First-principles data

[r²SCAN+rVV10] CePu2Br6 (C2/m): energy above hull = 59 meV/atom, cohesive energy = 4.12 eV/atom, states at Fermi level = 0.64 per eV per atom, unenhanced Sommerfeld coefficient = 13.50 mJ/(mol K²), density = 6.33 g/cm³
[DFT (r2SCAN)] Sc₄Mg₅Ag (P4/mmm): energy above hull = 21 meV/atom, cohesive energy = 2.82 eV/atom, states at Fermi level = 0.79 per eV per atom, unenhanced Sommerfeld coefficient = 18.5 mJ/(mol K²), density = 3.06 g/cm³
[DFT (r2SCAN)] La₃Co₄Ge₄ (C2/m): energy above hull = 75 meV/atom, cohesive energy = 4.72 eV/atom, states at Fermi level = 0.43 per eV per atom, unenhanced Sommerfeld coefficient = 11.2 mJ/(mol K²), density = 7.16 g/cm³
[r²SCAN+rVV10] CsLuAgTe₃ (Cmcm): energy above hull = 38 meV/atom, cohesive energy = 3.72 eV/atom, states at Fermi level = 0.38 per eV per atom, unenhanced Sommerfeld coefficient = 5.34 mJ/(mol K²), density = 6.46 g/cm³, formation energy with spin-orbit coupling = -1.049 eV/atom
[DFT (r2SCAN)] Y2Rh3Si5 (Ibam): energy above hull = 0.0 meV/atom, cohesive energy = 5.82 eV/atom, states at Fermi level = 0.38 per eV per atom, unenhanced Sommerfeld coefficient = 9.0 mJ/(mol K²), density = 6.39 g/cm³
[DFT (r2SCAN)] La₂Pd₃ZnP₄ (P4̄m2): energy above hull = 85 meV/atom, cohesive energy = 4.51 eV/atom, states at Fermi level = 0.37 per eV per atom, unenhanced Sommerfeld coefficient = 8.6 mJ/(mol K²), density = 7.19 g/cm³
[DFT (r2SCAN)] Zr2NiAu (Amm2): energy above hull = 63 meV/atom, cohesive energy = 5.33 eV/atom, states at Fermi level = 0.82 per eV per atom, unenhanced Sommerfeld coefficient = 7.72 mJ/(mol K²), density = 9.76 g/cm³, formation energy with spin-orbit coupling = -0.500 eV/atom
[DFT (r2SCAN)] TbPd₂Ge₂ (I4/mmm): energy above hull = 0.0 meV/atom, states at Fermi level = 0.46 per eV per atom, unenhanced Sommerfeld coefficient = 5.40 mJ/(mol K²), density = 9.44 g/cm³